Calculated properties

At the SevenNet-l3i5 (machine-learned potential) level, L10 CoPd shows a cell volume of 26.99 Å³ and a number of atoms in the cell of 2.